orthorhombic potassium aluminum carbonate hydroxide (Cmcm, #63) by r²SCAN => elastic constant (C11) 47.2 GPa, elastic constant (C12) 48.1 GPa, elastic constant (C13) 11.9 GPa, elastic constant (C22) 109 GPa, elastic constant (C23) 22.3 GPa, elastic constant (C33) 181 GPa
orthorhombic Ni2SrSi2 (Cmcm, #63) by r²SCAN => elastic constant (C11) 197 GPa, elastic constant (C12) 70.6 GPa, elastic constant (C13) 9.5 GPa, elastic constant (C22) 158 GPa, elastic constant (C23) 42.3 GPa, elastic constant (C33) 89.9 GPa
monoclinic CsSb2O8P (C2/m, #12) by r²SCAN => elastic constant (C46) -7.7 GPa
cubic SnPtTh (F-43m, #216) by r²SCAN => elastic constant (C11) 197 GPa, elastic constant (C12) 76.7 GPa, elastic constant (C44) 38.1 GPa
triclinic AuCu3F8 (P-1, #2) by r²SCAN => elastic constant (C45) -0.4 GPa, elastic constant (C46) -12.3 GPa, elastic constant (C56) 4.3 GPa
AgTiO3 (P-1) by r²SCAN => elastic constant (C44) 42.7 GPa, elastic constant (C55) 56.4 GPa, elastic constant (C66) 41.1 GPa, elastic constant (C14) 17.4 GPa, elastic constant (C15) -4.1 GPa, elastic constant (C16) -13.6 GPa
monoclinic V3Zn2MgO8 (C2/m, #12) by r2SCAN+U => elastic constant (C46) 25.1 GPa
tetragonal cadmium mercury thiocyanate (I-4, #82) by r²SCAN => elastic constant (C11) 25.3 GPa, elastic constant (C12) 9.0 GPa, elastic constant (C13) 5.6 GPa, elastic constant (C33) 7.7 GPa, elastic constant (C44) 4.7 GPa, elastic constant (C66) 2.7 GPa
LaGa4 (I4/mmm) by r²SCAN => elastic constant (C11) 77.9 GPa, elastic constant (C12) 73.4 GPa, elastic constant (C13) 59.4 GPa, elastic constant (C33) 120 GPa, elastic constant (C44) 53.4 GPa, elastic constant (C66) 33.6 GPa
monoclinic Cu8Fe2O21P4 (C2, #5) by r2SCAN+U => elastic constant (C46) -3.6 GPa
trigonal ZnY6Si2S14 (P3, #143) by r²SCAN => elastic constant (C11) 123 GPa, elastic constant (C12) 45.3 GPa, elastic constant (C13) 58.2 GPa, elastic constant (C33) 79.4 GPa, elastic constant (C44) 44.1 GPa, elastic constant (C14) 2.9 GPa
triclinic Fe9O10 (P-1, #2) by r2SCAN+U => elastic constant (C11) 234 GPa, elastic constant (C12) 117 GPa, elastic constant (C13) 112 GPa, elastic constant (C22) 283 GPa, elastic constant (C23) 128 GPa, elastic constant (C33) 261 GPa